{"formula": "Zn2TiON2", "sg": "Cmc2_1, #36", "xc": "HSE06 with spin-orbit coupling where it matters, at 300 K", "valence-band DOS effective mass md* from HSE06 [m0]": 2.43}
{"formula": "Ba4Sr4PbFe4Hf2O16Br6", "sg": "Pmna, #53", "xc": "HSE06 with spin-orbit coupling where it matters, at 300 K", "remark": "without spin-orbit coupling", "valence-band DOS effective mass md* from HSE06 [m0]": 0.61}
{"formula": "La3BiO7", "sg": "Cmcm, #63", "xc": "HSE06 with spin-orbit coupling where it matters, at 300 K", "valence-band DOS effective mass md* from HSE06 [m0]": 3.02, "conduction-band DOS effective mass from HSE06 [m0]": 0.74}
{"formula": "Sr4Ca3Co4Sn(PO4)8", "sg": "P1, #1", "case": "carriers: holes", "xc": "HSE06 with spin-orbit coupling where it matters, at 300 K", "remark": "without spin-orbit coupling", "valence-band DOS effective mass md* from HSE06 [m0]": 9.63}